Computed values

Sr6Se2Te3S (space group Cm)
functional: PET-OMAD-S (machine-learned potential)
unit cell volume (24 atoms): 772.4 Å³
volume per atom: 32.18 Å³

CsSnBr3 (space group P4/mbm)
functional: revTPSS
unit cell volume: 396.2 Å³
number of atoms in the cell: 10

BiPt2Mg2Sb (space group R3m)
functional: r2SCAN
unit cell volume (hexagonal axes): 390.2 Å³
number of formula units Z: 3

γ′-GaSe
functional: HSE06+D3
unit cell volume (hexagonal axes): 301.3 Å³
number of atoms in the cell: 12

TiZrSi (space group P-62m)
functional: LDA
unit cell volume: 150.7 Å³
number of atoms in the cell: 9
volume per atom: 16.75 Å³

C14H18Au2Cl4N2 (space group C2/m)
functional: rVV10
unit cell volume (Z = 2): 885.3 Å³

Ir2AsO6 (space group C2/m)
functional: r²SCAN+rVV10
unit cell volume: 179.8 Å³
number of formula units Z: 2

MnLa2Ba2O6 (space group I4/mmm)
functional: MACE-MPA-0 (machine-learned potential)
unit cell volume (Z = 2): 386.2 Å³
volume per atom: 17.55 Å³

PuYCaO6 (space group P-31c)
functional: r²SCAN+U
unit cell volume: 266.2 Å³
number of atoms in the cell: 18
volume per atom: 14.79 Å³

ordered Hf0.75Ti0.25S0.5SeTe0.5 (space group Cm)
functional: r²SCAN+D3(BJ)
unit cell volume: 609.6 Å³
number of atoms in the cell: 24
volume per atom: 25.40 Å³

PbHgCu2S2Se2 (space group Fmm2)
functional: HSE06
unit cell volume (Z = 4): 764.1 Å³

Al2InPd8 (space group C2/m)
functional: r2SCAN
unit cell volume: 332.0 Å³
number of formula units Z: 2

α-AlH3
functional: r2SCAN
unit cell volume (hexagonal axes, 24 atoms): 199.1 Å³

ZnGe2As2 (space group I41/amd)
functional: r2SCAN
unit cell volume: 454.0 Å³
number of formula units Z: 4

Ga6Sr5O14 (space group Cmc21)
functional: r2SCAN
unit cell volume (Z = 4): 1477 Å³

GeC (space group Iba2)
functional: LDA
unit cell volume: 177.0 Å³
number of formula units Z: 8